Simulation summary

1. MgCu6Zn5 intermetallic (No. 65): DFT-r2SCAN volume 12.8 Å³/atom
2. CuAl intermetallic (No. 62): DFT-r2SCAN (remark: without LO-TO splitting) highest zone-center phonon frequency 356 cm-1
3. silver iridium fluoride (Ag6IrF12) (No. 148): DFT-r2SCAN density 6.26 g/cm³
4. InAsO3 (No. 160): DD-PBE0 calculated smallest direct gap 5.823 eV
5. barium manganese indium selenide (Ba2MnInSe5) (No. 36): r2SCAN+rVV10 mean Bader charge (Ba) 1.45 e, mean Bader charge (Mn) 1.11 e, mean Bader charge (In) 1.22 e, mean Bader charge (Se) -1.05 e
6. Mg2Au2Ga intermetallic (No. 127): PET-MAD-S 1.6 (machine-learned potential) formation energy -0.44 eV/atom
7. palladium gold fluoride (PdAu2F6) (No. 2): DFT-HSE06 calculated least direct gap 1.95 eV, calculated band gap with spin-orbit coupling 1.91 eV, calculated least direct gap with spin-orbit coupling 2.01 eV
8. calcium zinc germanide (Ca3ZnGe3) (No. 12): DFT-r2SCAN shear modulus 40 GPa, Young's modulus 97 GPa